{"formula": "CoI3", "sg": "R-3, no. 148", "case": "under 3 GPa pressure", "xc": "OFR2", "computed band gap [eV]": 0.68}
{"formula": "SiTe (silicon monotelluride)", "sg": "C2, no. 5", "case": "uniaxial ε_[100] = +1%, ε⊥ = 0", "observed": "unstrained SiTe (amorphous): optical gap 1.24 eV (mobility edge to mobility edge transition, pump-probe reflectivity)", "xc": "HSE06+D3", "computed band gap [eV]": 0.75}
{"formula": "NbV5Ir2", "sg": "P-4m2, no. 115", "xc": "r²SCAN", "computed band gap [eV]": 0.00}
{"formula": "CsNa2As", "sg": "R-3m, no. 166", "xc": "LDA", "remark": "doubtful: the gap is so narrow that the bands may be crossed or inverted", "computed band gap [eV]": 0.03}
{"formula": "SnO2 (tin dioxide)", "sg": "I4/m, no. 87", "observed": "SnO2 (phase not stated): band gap 3.5 eV (before swift heavy ion irradiation)", "xc": "HSE06", "computed band gap [eV]": 3.67}
{"formula": "Cs2RuO3", "sg": "P-62c, no. 190", "xc": "HSE06", "computed band gap [eV]": 3.42}
{"formula": "ordered Ga0.5Al0.5I2", "sg": "Pna21, no. 33", "xc": "HSE06", "computed band gap [eV]": 3.63}
{"formula": "MnGa2AlSe6", "sg": "C2/c, no. 15", "xc": "HSE06", "computed band gap [eV]": 0.00}
{"formula": "Co3Pt6Cu2Ni", "sg": "C2/m, no. 12", "xc": "HSE06", "computed band gap [eV]": 0.00}
{"formula": "L12 TaRh3", "xc": "HSE06", "computed band gap [eV]": 0.00}
{"formula": "CrFeGe2", "sg": "P21, no. 4", "xc": "r²SCAN", "computed band gap [eV]": 0.00}
{"formula": "anatase-type zirconia", "observed": "ZrO2 (phase not stated): band gap 5.8 eV (indirect)", "xc": "mBJ", "computed band gap [eV]": 4.91}
{"formula": "Cs2SrCuBr6", "sg": "P4/mmm, no. 123", "xc": "HSE06", "computed band gap [eV]": 0.08}
{"formula": "Cs3MoReO8", "sg": "R3m", "xc": "HSE06", "computed band gap [eV]": 4.65}
{"formula": "Co3InC", "sg": "Pm-3m, no. 221", "xc": "HSE06", "computed band gap [eV]": 0.00}
{"formula": "VCo", "sg": "Pm-3m", "xc": "r2SCAN+SOC", "computed band gap [eV]": 0.00}
{"formula": "Na3Ag3CoCl8", "sg": "R-3m, no. 166", "xc": "HSE06", "computed band gap [eV]": 3.91}
{"formula": "ordered Ca0.25Sr0.75S", "sg": "P4/mmm, no. 123", "xc": "RS-DDH", "computed band gap [eV]": 3.86}
{"formula": "ordered Hg0.25Cd0.75F2", "sg": "Pm-3m, no. 221", "xc": "HSE06", "computed band gap [eV]": 4.19}
{"formula": "Ba3NiO4", "sg": "R-3, no. 148", "xc": "HSE06", "computed band gap [eV]": 3.51}
{"formula": "C2H6O6Sr", "sg": "P212121, no. 19", "xc": "HSE06", "computed band gap [eV]": 7.09}
{"formula": "Ca3Ga2Si3O12", "sg": "Ia-3d, no. 230", "xc": "HSE06", "computed band gap [eV]": 6.44}
{"formula": "Rb2CdF4", "sg": "I4/mmm, no. 139", "case": "(001) biaxial strain, ε = -0.8%", "xc": "PBEsol", "computed band gap [eV]": 3.76}
{"formula": "K3Ce2VSe6", "sg": "C2/m, no. 12", "xc": "HSE06", "computed band gap [eV]": 1.84}